Y3ThCoC3 (Imm2) by r2SCAN meta-GGA -> formation energy -0.36 eV per atom
Pd$_2$In$_3$ (No. 164) by PET-OMat-S (machine-learned potential) -> volume 20.8 Å³ per atom